DFT results

At the vdW-DF-cx level, brucite magnesium dihydroxide in P-3m1, trigonal shows a conventional cell volume of 40.20 Å³ and a number of formula units Z of 1.
According to MACE-MPA-0 (machine-learned potential), TiMnFePt in Pmmm (remark: doubtful: it relaxed to a cell whose proportions differ from the given one's by over 8%) has a cell volume V of 55.67 Å³ and a number of formula units Z of 1.
At the GGA-PBEsol level, ScRuPtSn in I-4m2 shows a cell volume (8 atoms) of 131.6 Å³.
At the r²SCAN level, NaNiUSe3 in Cmcm shows a cell volume of 570.0 Å³ and a number of formula units Z of 4.